Crystal & Symmetry & Functional & Cell volume V (hexagonal axes, Z = 3) [Å³] \\
\hline
La2CoNiS6 & R-3 & optB88-vdW & 572.9 \\